Crystal  Symmetry  Method  Result
GdPd2Si  Pnma  DFT (PBEsol)  unit cell volume 277.6 Å³; number of formula units Z 4
GeSi3  Fmm2  DFT (PBE)  unit cell volume 357.7 Å³; number of formula units Z 4; volume per atom 22.36 Å³
MgCdHg2Se4  I-42m  DFT (r2SCAN)  unit-cell volume (16 atoms) 456.1 Å³; volume per atom 28.51 Å³
BaZn2AlGa4  Immm  DFT (PBEsol)  unit cell volume (16 atoms) 312.9 Å³
Co2AgAl  P-6m2  WC  volume of the unit cell 51.20 Å³; number of atoms in the cell 4
SnTa2S2Se4  P3m1  r2SCAN+D3(BJ)  unit cell volume (9 atoms) 207.4 Å³; volume per atom 23.04 Å³
Nb2Sn3Pb  Fdd2  hybrid DFT (HSE06)  unit-cell volume 1086 Å³; number of formula units Z 8
γ′-Ni3Al  Pm-3m  MACE-MPA-0 (a learned potential that was trained on PBE), at its own relaxed structure and not DFT's  unit-cell volume 45.16 Å³; number of formula units Z 1; volume per atom 11.29 Å³